First-principles data

With r2SCAN+rVV10, we obtain for the GeSb₂Te₄(0001) [R3̄m]/SiC(100) [F4̄3m] interface, lattice match 2 a smallest cross-interface atomic separation of 2.07 Å and a dipole potential step across the interface of -1.23 eV.
When Ba2Sb (I4/mmm) is measured, the density is 5.23 g/cm³ (La2Sb type, X-ray diffraction). With r2SCAN+rVV10, we obtain for Ba2Sb (I4/mmm) a ρ of 5.15 g/cm³, an energy relative to competing phases of 22 meV per atom, a cohesive energy of 3.52 eV atom⁻¹ and a N(EF) of 0.45 per eV per atom.
With r2SCAN+U, we obtain for Cu3NiO5 (P-1) a calculated electronic band gap of 0.5 eV.
With r2SCAN, we obtain for L12 VPd₃ a phonon cutoff frequency of 247 cm^-1, a mean vibrational frequency of 149 cm^-1, an equivalent Debye temperature for the first phonon frequency moment of 286 K, a width of the largest phonon bandgap of 0 cm^-1, a zero-point energy (ZPE) of 27.8 meV per atom and a specific heat at constant volume at 298 K of 0.257 kJ/(kg K).
Calculations on ordered Na₁.₅Li₀.₅ThS₃ (C2/m) with HSE06, with r2SCAN's spin-orbit correction yield a calculated photodiode Eg of 3.74 eV.
Calculations on In7PAs6 (R3m) (at 8 GPa) with r2SCAN+D3(BJ)-ATM yield a calculated electronic band gap of 0.8 eV.
Calculations on BaGaAlTe₄ (P4/nbm) with r2SCAN+rVV10 yield a pressure derivative of the highest mode frequency of 7.3 cm-1/GPa, a Grüneisen constant of the highest-frequency vibration of 0.57, a min. Grüneisen γ (modes ≥ 50 cm-1) of 0.1 and an incompressibility of 26 GPa.
With r2SCAN, we obtain for Ba₂RhIn (Amm2) an interband part of Im ε(ω) at a photon energy of 0.5 eV of 39, an interband part of Im ε(ω) at a photon energy of 0.75 eV of 30, an interband part of Im ε(ω) at a photon energy of 1 eV of 27, an interband part of Im ε(ω) at a photon energy of 1.25 eV of 20, an interband part of Im ε(ω) at a photon energy of 1.5 eV of 14 and an interband part of Im ε(ω) at a photon energy of 2 eV of 14.
Calculations on ZrNbSi (Pnma) with r2SCAN yield a bulk modulus B0 of 160 GPa.
Calculations on chromic sulfide (P3̄1c) (at a temperature of 300 K) with r2SCAN yield a median phonon mean free path for heat conduction of 76 nm, a median vg of heat-carrying phonons of 3.3 km s⁻¹ and a median phonon lifetime (heat-carrying modes) of 22 ps.
Calculations on N on O's site in BaZn2Si2O7 (Cmcm) (site 8g at 0.19 0.97 0.25) with r2SCAN with HSE06 band edges yield a (0/+) CTL above the VBM of 0.85 eV, a (0/+) CTL below the CBM of 4.42 eV, a (-/0) CTL above the VBM of 2.44 eV and a (-/0) CTL below the CBM of 2.83 eV.
With r2SCAN+rVV10, we obtain for AuTeSe4 (C2/m) an area-normalized exfoliation energy of 21.6 meV Å⁻², an E_exf per atom of 144 meV per atom, an exfoliation energy for a more favorable stacking order of 23.1 meV Å⁻², a monolayer density of states at the Fermi level of 0.32 per eV per atom and a single-layer work function Φ of 4.76 eV.
Calculations on LiRhGa₂ (Fm3̄m) with r2SCAN yield a bulk modulus B0 of 126 GPa.
With r2SCAN, we obtain for trilead tetraoxide (Pbam) a phonon cutoff frequency of 518 cm^-1, a highest zone-centre LO frequency of 518 cm^-1, a mean vibrational frequency of 242 cm^-1, an equivalent Debye temperature for the first phonon frequency moment of 464 K, a width of the largest phonon bandgap of 32 cm^-1 and a zero-point energy (ZPE) of 45.0 meV per atom.
With r2SCAN+U, we obtain for MgV₂O₂F₆ (C2) an average Mg Bader charge of 1.80 e, an average V Bader charge of 2.30 e, an average O Bader charge of -0.90 e and an average F Bader charge of -0.77 e.
With r2SCAN, we obtain for ZnGeO2 (P212121) an average volume per atom of 14 Å^3/atom.